Simulation summary

When Mo1 Ni1 Ti1 (#107) is calculated with AM05, the cell volume (6 atoms) is 81.82 Å³.